First-principles data

With HSE06, we obtain for SrYbZn₂O₄ (space group P2₁/c, no. 14) a calculated Eg of 0.3 eV.
With r²SCAN, we obtain for La2ScPt3Al4 (space group P-4m2) an imaginary part of the interband dielectric function at 3 eV of 9.5 and an imaginary part of the interband dielectric function at 5 eV of 6.4.
With r²SCAN, we obtain for Zr₆ON₂ (space group Pnnm, no. 58) a net spin moment of 0.0 μB/atom.
Calculations on LaIr2 on AlGaAs2(001) with r²SCAN yield an areal energy density of the interface of 0.31 J/m2.
Calculations on half-Heusler ZrCoSb (space group F-43m) with r²SCAN yield a maximum squared thickness-shear coupling factor of 1.0 %, a largest thin-film piezoelectric coefficient e31,f of 0.52 C m⁻² and a maximum piezoelectric energy-harvesting figure of merit (FOM) of 1.2 GPa.
With r²SCAN, we obtain for Ca2Au4InGe3 (space group P-4m2) a formation energy per atom of -0.5 eV per atom.
Calculations on positive charge carriers (holes) in SrCa₂Te₃ (space group Immm, no. 71) with HSE06+SOC yield a 900 K Seebeck coefficient when doped to 1e+18 carriers per cubic centimeter of 596 μV K⁻¹, a 900 K Seebeck coefficient when doped to 1e+19 carriers per cubic centimeter of 399 μV K⁻¹, a 900 K Seebeck coefficient when doped to 1e+20 carriers per cubic centimeter of 209 μV K⁻¹ and a 900 K Seebeck coefficient when doped to 1e+21 carriers per cubic centimeter of 73 μV K⁻¹.
Calculations on 1T-NbS2 (space group P-3m1) with r²SCAN+rVV10 yield a Nb-4d N(EF) per eV per Nb atom of 1.36 and a S-3p N(EF) per eV per S atom of 0.24.
With r²SCAN+U, we obtain for Cu₂Mn₃O₈(100) surface (space group C2/m, no. 12) (Cu termination above 2 O) a local moment on the copper atoms nearest the surface of 0.57 μ_B and a local moment on the manganese atoms nearest the surface of 2.59 μ_B.
Calculations on K₃BiTe₃ (space group P2₁3, no. 198) with r²SCAN+rVV10 yield a Pugh ratio (K/G) of 1.74, a longitudinal speed of sound of 2.33 km s⁻¹, a sound velocity vT (shear mode) of 1.33 km s⁻¹, a Debye-averaged speed of sound of 1.48 km s⁻¹, a ΘD of 130 K and a minimum lattice thermal conductivity of 0.24 W/m·K.
Calculations on SrLa₂Ga₃ (space group P4/mmm, no. 123) with PBEsol yield a D(E) averaged from about 0.2 eV below to about 0.2 eV above EF of 0.717 states/eV per atom, an isotropic shear modulus μ (Hill approximation) of 25.99 GPa, an aggregate Young's modulus Y (VRH) of 65.97 GPa, a C11 of 67.84 GPa, a C12 of 34.89 GPa and a C13 of 39.04 GPa.
Calculations on TcHBrCl₆ (space group P1, no. 1) with r²SCAN+rVV10 yield a principal component of the electric field gradient at the technetium site of 6.40 ×10²¹ V/m², an EFG asymmetry parameter η at the Tc site of 0.05, a magnitude of the Tc quadrupole coupling constant of 20.0 MHz, a Tc NQR frequency ν_NQR (highest line) of 3.33 MHz, a principal component of the electric field gradient at the hydrogen site of 1.05 ×10²¹ V/m² and an EFG asymmetry parameter η at the H site of 0.16.
Calculations on Ta₂NbAu (space group P4/mmm, no. 123) with r²SCAN yield a Ta-5d N(EF) per eV per Ta atom of 0.95, a Nb-4d N(EF) per eV per Nb atom of 0.55 and an Au-5d N(EF) per eV per Au atom of 0.17.
With r²SCAN, we obtain for Mg(Si)–Liᵢ in α-quartz SiO₂ (space group P3₂21, no. 154) a (1+/0) defect level above the top of the valence band of 0.31 eV and a (0/1-) defect level above the top of the valence band of 1.33 eV.
Calculations on Zr3FeZn2 (space group Cmmm) with r²SCAN yield a Js of 0.017 T and a spin polarisation P(EF) of 52 %.
Calculations on SnTe2Se6 (space group C2/m) (at 300 K) with r²SCAN+rVV10 yield a lattice thermal conductivity κL in the a direction of 2.1 W/m·K, a lattice thermal conductivity along [010] of 3.8 W/m·K and a κL along c of 1.9 W/m·K.
Calculations on Pa₄TcTe₂Se (space group P2/m, no. 10) with r²SCAN+rVV10 yield a minimum Pa–Tc interatomic distance of 2.73 Å, a minimum Pa–Se interatomic distance of 2.86 Å and a minimum Pa–Te interatomic distance of 3.08 Å.
Calculations on Sc₂MoFe₃ (space group P6₃/mmc, no. 194) with r²SCAN+SOC yield a scandium orbital moment m_orb for S ∥ c of -0.004 μ_B and a scandium orbital moment m_orb for S ∥ a of 0.000 μ_B.
Calculations on NaHg₃F₈ (space group Pm3̄m, no. 221) with r²SCAN yield a calculated Eg of 0.0 eV.
With HISS, we obtain for Nb₃WCo₂Ge₃ (space group Amm2, no. 38) a D(E) averaged from about 0.2 eV below to about 0.2 eV above EF of 0.248 states/eV per atom, a spin polarization P close to the Fermi level of -3.54 % and a largest atomic spin magnetic moment of 1.671 μ_B.
With PBEsol+D3(BJ), we obtain for CsLaTe₂(112̄0) surface (space group R3m, no. 160) (7.0 Å thick film) a surface EA of 2.5 eV.
Calculations on Cu₂RhAl₃ (space group Cmmm, no. 65) with PET-OMat-S (machine-learned potential) yield an isotropic shear modulus μ (Hill approximation) of 50.75 GPa, an aggregate Young's modulus Y (VRH) of 135.6 GPa, a Poisson's ratio (Voigt–Reuss–Hill average) of 0.336, a longitudinal sound speed in the polycrystalline material of 5.651 km s⁻¹, an isotropic aggregate VS of 2.808 km s⁻¹ and a θD from elastic constants of 395.3 K.
Calculations on the V(I)⁰ defect in Tl₂SeI₄ (space group I4/mmm, no. 139) (28-atom host supercell, chemical potentials taken from the elemental phases) with HSE06 (remark: doubtful: it includes the strain energy of another functional's geometry) yield a defect formation energy of 1.2 eV.
Calculations on Sc₂MgSnN (space group P4/mmm, no. 123) with r²SCAN yield an atomic volume of 17 Å³/atom.